compound & symmetry & case & theory & remark & result & experimental value \\
\hline
LaY3Ru & P-1 & - & DFT-r2SCAN & - & E above hull 60 meV per atom; crystal binding energy relative to isolated atoms 4.69 eV atom⁻¹; density ρ 5.44 g/cm^3 & - \\
BaSrPuN3 & C2/c, no. 15 & - & DFT-r2SCAN & - & mean Bader atomic volume of barium 27.4 Å³; mean Bader atomic volume of strontium 18.1 Å³; mean Bader atomic volume of plutonium 18.4 Å³; mean Bader atomic volume of nitrogen 18.0 Å³ & - \\
Rb4SSe & R-3m & - & BLYP+D3 & doubtful: it includes the strain energy of another functional's geometry & heat of formation -1.41 eV atom⁻¹ & - \\
spinel Lu2MnSe4 & - & - & r²SCAN+rVV10 & - & electron effective mass m* 0.48 m_0 & - \\
wollastonite-type calcium metagermanate & - & La-for-Ca substitution, site 2i at 0.26 0.43 0.71, in the growth that favours it most & r²SCAN with HSE06 band edges & - & defect formation energy ΔH_D,q (q = +1, E_F = E_V) -3.32 eV; defect formation energy ΔH_D,q (q = -1, E_F = E_V) 6.07 eV & - \\
Gd2BiO2 & I4/mmm & (101) surface, ending in half a plane of Bi over O & DFT-r2SCAN & - & mean tensile surface stress (τ_11 + τ_22)/2 0.0 N/m & - \\
nickel disulphide & P-3m1, no. 164 & - & rSCAN & - & mean density of states in a window of roughly ±0.2 eV centred on E_F 0.400 states/eV per atom; average Fermi velocity 4.028 10⁵ m/s & - \\
Sn5Te6 & C2/m, no. 12 & (110) surface plane, 6.2 Å film & DFT-PBEsol & - & E_vac − E_F 4.53 eV & - \\
Mg2CoZn2Ag & C2/m, no. 12 & - & DFT-r2SCAN & - & density ρ 6.129 g/cm^3; average nearest-neighbor distance 2.628 Å; a 8.642 Å; unit-cell edge length b 4.981 Å; unit cell dimension c 5.330 Å; lattice angle β of the conventional cell 125.2 deg & - \\
FeSnF4 & P-1 & (101) surface, ending in half a plane of Fe over F & r²SCAN+U & - & out-of-plane displacement of outer iron atoms (positive away from the slab centre) -1.05 Å & - \\
MgAg4Zn8 & Pmm2, no. 25 & - & DFT-r2SCAN & - & bulk resistivity times mean free path along the axis where the product is largest 15.4 ×10⁻¹⁶ Ω m² & - \\
C19H12BrN3O2 & P-1, no. 2 & - & DFT-HSE06 & - & calculated smallest direct band-gap energy E_g,dir 2.19 eV; calculated electronic band gap E_g with SOC included 2.19 eV & - \\
K2NiF4-type dibarium stannate & - & - & DFT-r2SCAN & - & heat of formation -2.61 eV atom⁻¹ & - \\
NaGe2N3 & Cmc21, no. 36 & p-type conduction & HSE06 with spin–orbit coupling & - & maximum S²σ/τ at 300 K 29 ×10¹⁰ W/(m K² s); maximum S²σ/τ at 600 K 45 ×10¹⁰ W/(m K² s); maximum S²σ/τ at 900 K 47 ×10¹⁰ W/(m K² s) & - \\
ML ZrS2 on a Re(0001) electrode & - & - & r²SCAN+rVV10 & - & unrelaxed work of adhesion 1.68 J/m^2; vertical separation d_z at the interface 2.16 Å; contact work function 4.98 eV & - \\
CsRb2GdF6 & C2/m, no. 12 & - & DFT-r2SCAN & - & nearest-neighbour Gd–F distance 2.22 Å; nearest-neighbour Rb–F distance 2.78 Å; nearest-neighbour Cs–F distance 2.89 Å & - \\
MgTeSe (10.4% Se) & P63mc, no. 186 & random solid solution & r²SCAN+rVV10 & - & heat of formation -1.07 eV atom⁻¹ & - \\
breyite (monocalcium silicate) & P-1, no. 2 & - & DFT-r2SCAN & - & splitting between the lowest and next conduction bands at the conduction band minimum 1.24 eV; smallest separation ΔE_min to the next band for near-edge hole states 0.10 eV; hole effective mass in the lightest direction 1.09 m_0; splitting between the spin-up and spin-down valence band maxima 0.00 eV; splitting between the top two valence bands at the VBM 0.33 eV & - \\
CsFeGaF6 & C2, no. 5 & - & r²SCAN+U & - & magnetic moment 0.44 μ_B/atom & - \\
Li2(NH3)8Te2 & P-1 & - & r²SCAN+rVV10 & - & nitrogen 2p occupation number per atom 4.4; band center ε_2p − E_VBM of occupied N states -6.05 eV; hydrogen 1s occupation number per atom 0.5; band center ε_1s − E_VBM of occupied H states -7.71 eV; tellurium 5s occupation number per atom 1.9; band center ε_5s − E_VBM of occupied Te states -9.97 eV & - \\
RbUF6 & R-3 & - & LDA+U & - & magnetic moment 0.12 μ_B/atom & - \\
mercury monochloride & I4/mmm, no. 139 & - & r²SCAN+rVV10 & - & EFG V_zz (Cl) 11.8 ×10²¹ V/m²; η of the EFG at Cl 0.00; Cl quadrupolar coupling magnitude 23.3 MHz; Cl NQR frequency ν_NQR (highest line) 11.7 MHz & - \\
Pd6AlCd & P4/mmm & - & DFT (LDA) & doubtful: it includes the strain energy of another functional's geometry & ΔH_mix relative to Pd3Cd (Pm-3m) and Pd3Al (Pm-3m) 6.213 meV per atom & - \\
low quartz (silicon(IV) oxide) & - & complex of a Hf-for-Si substitution and a vacant Si site & DFT-HSE06 & Hf_Si–v_Si can rearrange into a lower defect & metastable (2-/3-) defect level above the top of the valence band 5.97 eV; metastable (2-/3-) defect level below the bottom of the conduction band 1.81 eV & - \\
Rh3PdIn4 & I4/mmm & - & r²SCAN+rVV10 & - & V/N 16.5 Å3/atom & - \\
magnesium titanium trioxide & Cmcm, no. 63 & on the lattice of MgSiO3 & TASK & - & calculated E_g^dir 2.686 eV & unstrained MgTiO3 (R-3): band gap = 3.7 eV (298 K) \\
La5RhIn2 & Pbam, no. 55 & - & r²SCAN+rVV10 & - & magnetic moment 0.00 μ_B/atom & - \\
Sc4OsCl4 & C2/c, no. 15 & - & DFT-HSE06 & - & calculated bandgap 1.43 eV & - \\
K2BaSnTe4 & I-42m & - & r²SCAN+rVV10 & - & heat of formation -1.16 eV atom⁻¹ & - \\
TlCr2Se4 & P2/m & - & r²SCAN+rVV10 & - & thallium 6s occupation number per atom 1.8; E_F-referenced center of mass of the occupied Tl 6s partial DOS -4.76 eV; thallium 6p occupation number per atom 1.0; chromium 3d occupation number per atom 4.8; E_F-referenced center of mass of the occupied Cr 3d partial DOS -1.99 eV; selenium 4p occupation number per atom 4.5 & - \\
MgAg2SiSe2S2 & Pc, no. 7 & - & HSEsol & doubtful: it includes the strain energy of another functional's geometry & ΔH_mix relative to MgAg2SiSe4 (Pmn21) and MgAg2SiS4 (Pmn21) 4.445 meV per atom & - \\
CaIr4Si2 & P42/mnm, no. 136 & - & DFT-r2SCAN & - & DOS at the Fermi level (SOC included) 0.56 per eV per atom; cohesion energy calculated with SO coupling 5.98 eV atom⁻¹ & - \\